According to r2SCAN, Au4La2GeSi3 [P-4m2] has an energy above the hull (EAH) of 20 meV per atom, a cohesive energy of 4.61 eV per atom, an electronic density of states at the Fermi level N(EF) of 0.29 per eV per atom, a γ_band of 6.9 mJ/(mol K²), a ρ_calc of 10.11 g/cm3 and a formation enthalpy with spin-orbit coupling of -0.693 eV per atom.
At the r2SCAN level, Gd2NCl3 [Pbcn] shows a vibrational entropy S_vib at T = 50 K of 24.0 J/(mol K), a vibrational entropy S_vib at T = 100 K of 71.4 J/(mol K), a vibrational entropy S_vib at T = 200 K of 145.8 J/(mol K), a vibrational entropy S_vib at T = 298 K of 197.4 J/(mol K), a vibrational entropy S_vib at T = 600 K of 296.4 J/(mol K) and a vibrational entropy S_vib at T = 1000 K of 371.4 J/(mol K).
According to PBEsol+DMFT, Nb2CuS6 [P-1] has a Sommerfeld parameter γ of 6.930 mJ/(mol K²).
According to r2SCAN, CuIr4B3 [Pmmm] has an energy above the hull (EAH) of 8 meV per atom, a cohesive energy of 6.59 eV per atom, an electronic density of states at the Fermi level N(EF) of 0.31 per eV per atom, a γ_band of 5.92 mJ/(mol K²), a ρ_calc of 15.92 g/cm3 and a formation enthalpy with spin-orbit coupling of -0.203 eV per atom.
At the r2SCAN level, Ir6RhFe2 [P-1] shows an energy above the hull (EAH) of 63 meV per atom, a cohesive energy of 6.44 eV per atom, an electronic density of states at the Fermi level N(EF) of 0.91 per eV per atom, a γ_band of 19.26 mJ/(mol K²), a ρ_calc of 18.36 g/cm3 and a formation enthalpy with spin-orbit coupling of -0.058 eV per atom.
According to r2SCAN+rVV10, SbAsTe3 [Pnma] has a vibrational entropy S_vib at T = 50 K of 46.0 J/(mol K), a vibrational entropy S_vib at T = 100 K of 106.5 J/(mol K), a vibrational entropy S_vib at T = 200 K of 184.5 J/(mol K), a vibrational entropy S_vib at T = 298 K of 232.5 J/(mol K), a vibrational entropy S_vib at T = 600 K of 319.0 J/(mol K) and a vibrational entropy S_vib at T = 1000 K of 382.5 J/(mol K).
According to r2SCAN+U, VPdF6 [P-1] has a vibrational entropy S_vib at T = 50 K of 16.0 J/(mol K), a vibrational entropy S_vib at T = 100 K of 54.4 J/(mol K), a vibrational entropy S_vib at T = 200 K of 130.4 J/(mol K), a vibrational entropy S_vib at T = 298 K of 191.2 J/(mol K), a vibrational entropy S_vib at T = 600 K of 316.8 J/(mol K) and a vibrational entropy S_vib at T = 1000 K of 415.2 J/(mol K).
According to PBEsol+DMFT, Ti4C3O [Cmmm] has a Sommerfeld parameter γ of 5.936 mJ/(mol K²).
At the r2SCAN level, Tl2Cu2SeS3 [C2] shows an energy above the hull (EAH) of 17 meV per atom, a cohesive energy of 3.23 eV per atom, an electronic density of states at the Fermi level N(EF) of 0.017 per eV per atom, a γ_band of 0.32 mJ/(mol K²), a ρ_calc of 6.39 g/cm3 and a formation enthalpy with spin-orbit coupling of -0.307 eV per atom.
According to r2SCAN, Zn4AgTi [P4/mmm] has an energy above the hull (EAH) of 47 meV per atom, a cohesive energy of 2.36 eV per atom, an electronic density of states at the Fermi level N(EF) of 0.28 per eV per atom, a γ_band of 3.90 mJ/(mol K²) and a ρ_calc of 7.73 g/cm3.
According to r2SCAN, Pd14CrNb [P4/mmm] has an energy above the hull (EAH) of 25 meV per atom, a cohesive energy of 4.39 eV per atom, an electronic density of states at the Fermi level N(EF) of 1.05 per eV per atom, a γ_band of 39.7 mJ/(mol K²) and a ρ_calc of 11.33 g/cm3.
At the r2SCAN level, PtNb6C4 [Cmcm] shows an energy above the hull (EAH) of 30 meV per atom, a cohesive energy of 7.46 eV per atom, an electronic density of states at the Fermi level N(EF) of 0.42 per eV per atom, a γ_band of 10.9 mJ/(mol K²), a ρ_calc of 9.18 g/cm3 and a formation enthalpy with spin-orbit coupling of -0.666 eV per atom.
At the r2SCAN+rVV10 level, GaBa2AsN [P2_1/m] shows an energy above the hull (EAH) of 100 meV per atom, a cohesive energy of 4.01 eV per atom, an electronic density of states at the Fermi level N(EF) of 0.38 per eV per atom, a γ_band of 4.45 mJ/(mol K²) and a ρ_calc of 5.54 g/cm3.
At the PBEsol+DMFT level, AlNi3Ru2Si4 [Cmmm] shows a Sommerfeld parameter γ of 6.90 mJ/(mol K²).
At the PBEsol+DMFT level, ZnRhSr2 [Amm2] shows a Sommerfeld parameter γ of 5.024 mJ/(mol K²).
At the PET-OMAD-S (machine-learned potential) level, TaSn2ScO6 [Amm2] shows a lowest zone-centre optic mode frequency (negative when imaginary) of 62.66 cm^-1, a mean linear expansion coefficient α at 300 K of 3.691 ×10⁻⁶ K⁻¹, an overall Grueneisen parameter (T = 300 K) of 0.486, a Cp(300 K) of 204.2 J/(mol K) and a S(298.15 K) of 245.6 J/(mol K).
At the PBEsol+DMFT level, NiTiAs [P6_3/mmc] (on the lattice of HfNiAs) shows a Sommerfeld parameter γ of 9.351 mJ/(mol K²).
According to r2SCAN, Ta8Pt [I4/mmm] has an energy above the hull (EAH) of 14 meV per atom, a cohesive energy of 7.92 eV per atom, an electronic density of states at the Fermi level N(EF) of 0.65 per eV per atom, a γ_band of 13.86 mJ/(mol K²), a ρ_calc of 17.22 g/cm3 and a formation enthalpy with spin-orbit coupling of -0.218 eV per atom.
According to r2SCAN+rVV10, Bi4ZrSc3 [Cmmm] has an energy above the hull (EAH) of 43 meV per atom, a cohesive energy of 4.33 eV per atom, an electronic density of states at the Fermi level N(EF) of 0.36 per eV per atom, a γ_band of 6.80 mJ/(mol K²), a ρ_calc of 8.28 g/cm3 and a formation enthalpy with spin-orbit coupling of -0.709 eV per atom.
At the r2SCAN+rVV10 level, glassy Ti-Al-Hf-O (cation ratio Ti:Al:Hf = 48:40:12) (remark: a learned potential made the glass) shows a vibrational entropy at 300 K of 1.91 k_B per atom and a zero-point vibrational energy of 80.1 meV per atom.
At the PBEsol+DMFT level, TiHfB4 [P6/mmm] (1 + 1 superlattice) shows a Sommerfeld parameter γ of 1.758 mJ/(mol K²).
According to r2SCAN, PdSn3 has a relative volume change upon formation from the pure elements of -5.93 %, an enthalpy of formation from the elements of -115.96 kJ/mol, an energy above competing phases of 5.44 kJ/mol, a modulus of elasticity in tension of 82.800 GPa, a bulk modulus of 73.3 GPa and a shear modulus of 31.5 GPa.
According to r2SCAN, AuSn with 2 of 10 Sn atoms replaced by In has a relative volume change upon formation from the pure elements of 1.61 %, an enthalpy of formation from the elements of -0.216 eV/atom and an energy above competing phases of -0.011 eV/atom.
At the r2SCAN level, Sc8P3NS4 [R-3m] shows an energy above the hull (EAH) of 70 meV per atom, a cohesive energy of 5.63 eV per atom, an electronic density of states at the Fermi level N(EF) of 0.35 per eV per atom, a γ_band of 13.3 mJ/(mol K²) and a ρ_calc of 3.56 g/cm3.
At the r2SCAN+rVV10 level, glassy Mg-Zn-Ga-Hf-O (cation ratio Mg:Zn:Ga:Hf = 29:29:23:19) (remark: a learned potential made the glass) shows a vibrational entropy at 300 K of 2.42 k_B per atom and a zero-point vibrational energy of 66.7 meV per atom.
According to r2SCAN+U, Ca2NiIO6 [P21/c] has an energy above the hull (EAH) of 116 meV per atom, an electronic density of states at the Fermi level N(EF) of 0.08 per eV per atom, a γ_band of 1.9 mJ/(mol K²), a ρ_calc of 5.01 g/cm3 and a formation enthalpy with spin-orbit coupling of -1.804 eV per atom.
According to r2SCAN, B-Ta2O5 has a vibrational entropy S_vib at T = 50 K of 9.1 J/(mol K), a vibrational entropy S_vib at T = 100 K of 32.2 J/(mol K), a vibrational entropy S_vib at T = 200 K of 85.4 J/(mol K), a vibrational entropy S_vib at T = 298 K of 131.6 J/(mol K), a vibrational entropy S_vib at T = 600 K of 234.5 J/(mol K) and a vibrational entropy S_vib at T = 1000 K of 318.5 J/(mol K). In the lab, Ta2O5 (phase not stated) shows a standard entropy of 34.2 cal/(mol K) (298 K).
According to r2SCAN, Pt6FeMn [P4/mmm] has an energy above the hull (EAH) of 0.0 meV per atom, a cohesive energy of 5.66 eV per atom, an electronic density of states at the Fermi level N(EF) of 0.62 per eV per atom, a γ_band of 11.68 mJ/(mol K²), a ρ_calc of 17.93 g/cm3 and a formation enthalpy with spin-orbit coupling of -0.390 eV per atom.
According to r2SCAN, VMn2Se4 [C2/m] has an energy above the hull (EAH) of 33 meV per atom, a cohesive energy of 3.91 eV per atom, an electronic density of states at the Fermi level N(EF) of 0.40 per eV per atom, a γ_band of 6.58 mJ/(mol K²) and a ρ_calc of 5.54 g/cm3.
At the PBEsol+DMFT level, RuPd3Ge2Si2 [P4mm] shows a Sommerfeld parameter γ of 17.568 mJ/(mol K²).
At the r2SCAN level, Ga4Co5Fe [P4/mmm] shows an energy above the hull (EAH) of 14 meV per atom, a cohesive energy of 4.17 eV per atom, an electronic density of states at the Fermi level N(EF) of 0.26 per eV per atom, a γ_band of 6.0 mJ/(mol K²) and a ρ_calc of 8.98 g/cm3.
At the r2SCAN level, Pd2BaSi2 [C2/c] shows an energy above the hull (EAH) of 0.0 meV per atom, a cohesive energy of 4.69 eV per atom, an electronic density of states at the Fermi level N(EF) of 0.34 per eV per atom, a γ_band of 4.00 mJ/(mol K²) and a ρ_calc of 6.24 g/cm3.